{"compound": "CsAuTe", "space_group": "#51", "system": "element: Te", "method": "r2SCAN+rVV10, harmonic", "upper-to-lower edge frequency ratio of the lowest phonon band gap (r2SCAN, 1 if no gap)": 1.28, "E_ZPE (r2SCAN) [meV per atom]": 13.9, "harmonic vibrational entropy at 298 K from r2SCAN [J/(mol K)]": 167.1, "tellurium phonon band centre ωav (r2SCAN) [cm-1]": 100, "average force constant of the Te atoms from the r2SCAN meta-GGA [N/m]": 99, "r2SCAN rms vibrational amplitude of Te per Cartesian direction at 0 K [Å]": 0.0462}
{"compound": "ZrOsH6", "space_group": "R-3m", "system": "element: H", "method": "a learned potential, harmonic, on a structure that the potential relaxed and DFT didn't", "upper edge divided by lower edge of the lowest-frequency gap in the phonon spectrum computed with a machine-learning force field (1 without a gap)": 1.03, "zero-point energy from a machine-learned potential [meV per atom]": 163.6, "S_vib (298 K, MLIP) [J/(mol K)]": 99.2, "MLIP-predicted mean hydrogen phonon frequency [cm-1]": 1130, "MLIP-predicted per-axis RMS thermal displacement of H atoms at 298 K [Å]": 0.170}
{"compound": "KNa2PO4", "space_group": "I-42m", "system": "element: Na", "method": "PET-MAD, harmonic, on a structure that the potential relaxed and DFT didn't", "upper edge divided by lower edge of the lowest-frequency gap in the phonon spectrum computed with a machine-learning force field (1 without a gap)": 1.17, "zero-point energy from a machine-learned potential [meV per atom]": 69.9, "S_vib (298 K, MLIP) [J/(mol K)]": 184.0, "MLIP-predicted mean sodium phonon frequency [cm-1]": 215, "MLIP-predicted mean force constant ⟨k⟩ of Na atoms [N/m]": 73}
{"compound": "1T-Li2NiO2", "method": "harmonic phonons (r2SCAN, with PBE+U's Born charges)", "harmonic vibrational entropy at 298 K from r2SCAN [J/(mol K)]": 72.5, "r2SCAN frequency of the softest cell-doubling mode (imaginary shown as negative) [cm-1]": 117, "r2SCAN maximum zone-center phonon frequency without the nonanalytic correction [cm-1]": 591, "r²SCAN mean phonon frequency [cm-1]": 406, "E_ZPE (r2SCAN) [meV per atom]": 75.6, "r²SCAN minimum phonon frequency (negative if imaginary, otherwise set to 0) [cm-1]": 0}
{"compound": "cubic perovskite CsCaF3", "space_group": "Pm-3m", "method": "a learned potential, harmonic, at constant volume, on a structure that the potential relaxed and DFT didn't", "constant-volume heat capacity CV at 298 K (MLIP, harmonic approximation) [J/(mol K)]": 113.5}
{"compound": "Ni2MnO4", "space_group": "#65", "method": "PBEsol, harmonic", "upper bound over lower bound of the lowest phononic bandgap from DFT-PBEsol (taken as 1 without a gap)": 1, "phonon zero-point energy (ZPE) with the PBEsol functional [meV per atom]": 64.9, "vibrational entropy at 298 K (PBEsol) [J/(mol K)]": 126.7}
{"compound": "TiN", "space_group": "#194", "measured": "TiN (Fm-3m): standard entropy = 7.24 cal/(mol K) (S(298.15 K) - S(0 K))", "method": "a learned potential, harmonic, on a structure that the potential relaxed and DFT didn't", "upper edge divided by lower edge of the lowest-frequency gap in the phonon spectrum computed with a machine-learning force field (1 without a gap)": 1.17, "zero-point energy from a machine-learned potential [meV per atom]": 76.0, "S_vib (298 K, MLIP) [J/(mol K)]": 28.6}
{"compound": "Ba3Ho4O9", "space_group": "#167", "method": "r2SCAN, quasi-harmonic to first order, at constant pressure, with the electrons' part, if any", "r2SCAN-calculated heat capacity Cp at 300 K [J/(mol K)]": 347}